{"compound": "Pd₆Sn₂Ge", "space_group": "Pnma", "method": "DFT (r2SCAN)", "weight gain in the first step of sulfur uptake [%]": 13.5}